Simulation summary

- BS3Se4Y8 (space group R-3m): DFT (r2SCAN) 4d-projected local density of states at the Fermi level per eV per yttrium atom 0.47, 2p-projected local density of states at the Fermi level per eV per boron atom 0.079, 4p-projected local density of states at the Fermi level per eV per selenium atom 0.061, 3p-projected local density of states at the Fermi level per eV per sulfur atom 0.042
- La8AgAl2 (space group Immm): DFT (r2SCAN) 5d-projected local density of states at the Fermi level per eV per lanthanum atom 1.22, 4f-projected local density of states at the Fermi level per eV per lanthanum atom 0.13, 4d-projected local density of states at the Fermi level per eV per silver atom 0.068, 3p-projected local density of states at the Fermi level per eV per aluminum atom 0.37